First-principles data

* Bi6MoO9Cl6 (C2/m): r2SCAN+D4 unit cell volume (88 atoms) 1572 Å³
* H6SeSBr2 (R3m): r2SCAN+D3(BJ) (remark: doubtful: it relaxed to a cell whose proportions differ from the given one's by over 8%) unit cell volume (hexagonal axes) 465.6 Å³, number of atoms in the cell 30
* CaZnTeSO8 (P3m1): PET-OMat-S (machine-learned potential) unit-cell volume (12 atoms) 176.5 Å³
* Ba3BiSnO4 (P4/nmm): DFT (r2SCAN) volume of the conventional unit cell 1554 Å³, number of formula units Z 8, volume per atom 21.58 Å³
* Y-Pd-Al compound YPd2Al3 (P6/mmm): TPSS conventional cell volume 104.7 Å³, number of formula units Z 1, volume per atom 17.46 Å³
* C10H14N2O6S2 (P21/c): r2SCAN+rVV10 unit-cell volume 625.6 Å³, number of formula units Z 2
* W2SeTe3 (P2/m): rVV10 conventional cell volume (12 atoms) 303.9 Å³
* neodymium iron scandium oxide (Nd3Fe3Sc2O12) (Ia-3d): r2SCAN+U conventional cell volume (Z = 8) 2096 Å³
* Ga3AlP2As2 (Fmm2): DFT (PBEsol) conventional cell volume 1393 Å³, number of formula units Z 8
* Y6In2C (Fm-3m): DFT (r2SCAN) cell volume V 945.0 Å³, number of formula units Z 4
* cubic barium fluoride (Fm-3m): PBE0 unit cell volume 238.8 Å³, number of atoms in the cell 12
* KDA (potassium dihydrogen arsenate) (I-42d): DFT (r2SCAN) conventional cell volume (Z = 4) 409.0 Å³, volume per atom 12.78 Å³
* InNbP2O8 (C2/m): DFT (r2SCAN) cell volume 374.9 Å³, number of atoms in the cell 24, volume per atom 15.62 Å³
* Li-Ru-In compound LiRuIn2 (Fm-3m): DFT (PBEsol) conventional cell volume (Z = 4) 265.3 Å³
* Hf-V-Zn compound Hf6VZn5 (Cmmm): DFT (r2SCAN) volume of the conventional unit cell (24 atoms) 428.4 Å³
* SbInPAs (R3m): r2SCAN+rVV10 (remark: doubtful: the cells may differ in a second way, such as a distortion that only some of them made, so their differences needn't come from the stated change) unit cell volume (hexagonal axes) 363.5 Å³, number of atoms in the cell 12, volume per atom 30.29 Å³